Calculated properties

| Crystal | Space group | Functional | Remark | Result |
|---|---|---|---|---|
| Sc<sub>2</sub>Ti<sub>3</sub>N<sub>4</sub> | P-3m1, no. 164 | vdW-DF3-opt1 | - | cell volume V 99.46 Å³; number of formula units Z 1 |
| PbCdBr<sub>2</sub>I<sub>2</sub> | C2/m, no. 12 | LDA+U | - | volume of the unit cell 399.9 Å³; number of formula units Z 2; volume per atom 33.33 Å³ |
| LaAuN | I4/mmm | DFT-r2SCAN | - | volume of the unit cell (12 atoms) 249.6 Å³; volume per atom 20.80 Å³ |
| VMoF6 | R-3 | DFT-r2SCAN | - | volume of the conventional unit cell (hexagonal axes, Z = 3) 313.7 Å³ |
| La<sub>2</sub>Mg<sub>5</sub>Si<sub>3</sub> | P4mm, no. 99 | BEEF-vdW | - | cell volume V (Z = 1) 228.3 Å³ |
| In3AsSb2 | C2/m | DFT-r2SCAN | - | unit cell volume (24 atoms) 658.9 Å³ |
| Ag3C3N3TeS2 | Cm | DFT-PBEsol | doubtful: it relaxed to a cell whose proportions differ from the given one's by over 8% | volume of the unit cell 567.3 Å³; number of atoms in the cell 24 |
| Sc<sub>2</sub>Ru<sub>3</sub>Fe<sub>3</sub>C<sub>2</sub> | P-4m2, no. 115 | PET-OMat-S (machine-learned potential) | - | cell volume (Z = 1) 125.0 Å³ |
| RuCuAl<sub>4</sub> | C2/m, no. 12 | DFT (LDA) | - | volume of the unit cell 162.1 Å³; number of atoms in the cell 12 |
| Li4NbO4 | I4/m | MACE-MPA-0 (machine-learned potential) | - | volume of the unit cell (Z = 2) 197.2 Å³ |
| MnVSiO<sub>4</sub> | Imma, no. 74 | r²SCAN+U | - | cell volume (Z = 4) 286.2 Å³ |
| BaCaMn<sub>2</sub>O<sub>6</sub> | P4/mmm, no. 123 | PET-OMat-S (machine-learned potential) | not the ground state | volume of the conventional unit cell (10 atoms) 119.2 Å³ |
| PtGe2 | Fm-3m | DFT-r2SCAN | - | cell volume (Z = 4) 217.8 Å³ |
| wurtzite GaAs | - | GFN1-xTB (tight binding) | - | unit-cell volume (Z = 2) 96.28 Å³; volume per atom 24.07 Å³ |
| Ba7Ir12B12 | R-3m | DFT-r2SCAN | - | unit-cell volume (hexagonal axes, Z = 3) 1707 Å³ |
| CuBe<sub>3</sub>AlO<sub>5</sub> | P6<sub>3</sub>mc, no. 186 | r²SCAN+U | - | cell volume V 160.0 Å³; number of formula units Z 2; volume per atom 8.000 Å³ |
| HfZr2CN2 | P3m1 | DFT-PBEsol | - | unit cell volume (6 atoms) 71.81 Å³ |
| Hg<sub>2</sub>Br<sub>3</sub>I | Cm, no. 8 | BEEF-vdW | - | unit-cell volume 506.6 Å³; number of formula units Z 2; volume per atom 42.22 Å³ |
| Y<sub>2</sub>Pd<sub>2</sub>Al | P4/mbm, no. 127 | SevenNet-0 (machine-learned potential) | - | cell volume 215.6 Å³; number of atoms in the cell 10; volume per atom 21.56 Å³ |
| YOI | P4/nmm, no. 129 | DFT (LDA) | - | cell volume V (6 atoms) 133.5 Å³ |
| ZnGeAs<sub>2</sub> | R3m, no. 160 | PBE+rVV10L | - | volume of the unit cell (hexagonal axes) 280.6 Å³; number of formula units Z 3 |
| Ta<sub>3</sub>Co<sub>2</sub>Cu | P-3m1, no. 164 | DFT-r2SCAN | - | unit-cell volume (Z = 1) 85.27 Å³ |
| weberite Mn<sub>2</sub>Sb<sub>2</sub>O<sub>7</sub> | - | r²SCAN+U | - | unit cell volume (Z = 6) 787.4 Å³ |
| Pb3CdS4 | R-3m | DFT-PBEsol | - | unit-cell volume (hexagonal axes, 24 atoms) 578.4 Å³; volume per atom 24.10 Å³ |
| CaGeN | P4/nmm, no. 129 | DFT-r2SCAN | - | cell volume V (6 atoms) 95.16 Å³ |
| Lu<sub>2</sub>Ta<sub>3</sub>N<sub>4</sub> | P6<sub>3</sub>/mmc, no. 194 | DFT-r2SCAN | - | unit-cell volume (18 atoms) 223.2 Å³; volume per atom 12.40 Å³ |
| Cu<sub>2</sub>ZnI<sub>4</sub> | Fmm2, no. 42 | DFT-r2SCAN | - | unit cell volume 877.4 Å³; number of formula units Z 4 |
| Mo<sub>4</sub>C<sub>3</sub> | R3m, no. 160 | DFT-PBEsol | - | cell volume V (hexagonal axes, Z = 3) 230.9 Å³; volume per atom 11.00 Å³ |
| MgBi<sub>2</sub>TiO<sub>6</sub> | R-3, no. 148 | vdW-DF | - | unit-cell volume (hexagonal axes) 393.7 Å³; number of formula units Z 3 |
| K<sub>3</sub>Cu<sub>3</sub>Sb<sub>2</sub> | R-3m, no. 166 | DFT-r2SCAN | - | cell volume (hexagonal axes, Z = 3) 675.6 Å³ |
| Ag<sub>2</sub>CdSiTe<sub>4</sub> | I-42m, no. 121 | HSE06+D3 | - | volume of the conventional unit cell (Z = 2) 478.9 Å³ |
| AgHgAsO₄ | Fdd2 | r²SCAN+rVV10 | - | cell volume V 767.2 Å³; number of formula units Z 8 |